Computed values

According to hybrid DFT (HSE06), MgGa2Se4 in P-42m, No. 111 has a conventional cell volume (Z = 1) of 178.2 Å³.
At the DFT (PBEsol) level, β-BiFeO3 in Pnma, No. 62 (remark: not the ground state; doubtful) shows a unit cell volume (Z = 4) of 227.1 Å³.
At the DFT (r2SCAN) level, K3Sr2Ca2Bi3F20 in I41/amd, No. 141 shows a unit cell volume of 1873 Å³, a number of atoms in the cell of 120 and a volume per atom of 15.61 Å³.
At the r2SCAN+rVV10 level, PdSCl2 in P-1, No. 2 shows a unit-cell volume (Z = 2) of 178.0 Å³.
At the DFT (PBEsol) level, wurtzite GaN shows a cell volume V of 45.49 Å³ and a number of atoms in the cell of 4.
At the DFT (r2SCAN) level, Zr4TiPt in Amm2, No. 38 shows a volume of the conventional unit cell (Z = 2) of 244.3 Å³.
At the optPBE-vdW level, Y2S3 in P-3m1, No. 164 shows a conventional cell volume of 129.4 Å³ and a number of atoms in the cell of 5.
According to DFT (PBEsol), Sc6SnGeN in F-43m has a conventional cell volume of 672.4 Å³ and a number of formula units Z of 4.
According to r2SCAN+rVV10, Li4Sr3Si2N6 in C2/m has a unit cell volume (Z = 2) of 375.0 Å³.
At the DFT (PBE) level, cotunnite PbCl2 shows a cell volume V of 338.6 Å³ and a number of atoms in the cell of 12.
According to DFT (r2SCAN), LiMg3(PO4)(P2O7) in Pnma, No. 62 has a volume of the unit cell (Z = 4) of 794.9 Å³.
At the r2SCAN+rVV10 level, AgAlBr4 in P-42c, No. 112 shows a unit cell volume of 381.5 Å³ and a number of atoms in the cell of 12.